First-principles data

Task: estimate the DFT (PBE) result for Ag11CuSn4 [Amm2, orthorhombic].
Answer: unit cell volume 609.6 Å³, number of atoms in the cell 32 and volume per atom 19.05 Å³

Q: What does r2SCAN meta-GGA give for Hf4Tl3C2 [P-6m2, hexagonal]?
A: The unit cell volume is 170.2 Å³ and the number of atoms in the cell is 9.